r2SCAN meta-GGA gives copper indium diselenide (space group I4̄2m, No. 121) a NLO coefficient d_powder of 24.2 pm/V, a maximum second-order NLO coefficient d for co-polarized fundamental and SH waves of 33.1 pm/V and a Miller's rule coefficient Δ of 0.115 pm/V. r2SCAN+rVV10 with HSE06 band edges predicts that a film of MgO(100) (Fm3̄m) on BaZnOS(010) (Cmcm) has a band offset VBM(film) − VBM(substrate) of -0.29 eV and a band offset CBM(film) − CBM(substrate) of 3.02 eV. rigid-ion Morse (force field) gives Ba₃SrSn₂O₈ (space group Amm2, No. 38) a G_Hill of 49.86 GPa, a Young's modulus E in the Hill approximation of 128.6 GPa, a maximum phonon frequency at Γ (simulation cell) of 818.2 cm⁻¹, an alloy formation enthalpy from the I4/mmm parent compounds Ba₂SnO₄ and Sr₂SnO₄ of 5.792 meV per atom, a Hill-averaged Poisson ratio of 0.289 and a polycrystalline P-wave velocity of 5.130 km/s. r2SCAN meta-GGA gives SrCaBi2B2S8 (space group Cm) (remark: doubtful: the cell and its end members may not have kept one structure) an alloy formation enthalpy from the C2/m parent compounds SrBiBS₄ and CaBiBS₄ of 6.084 meV per atom.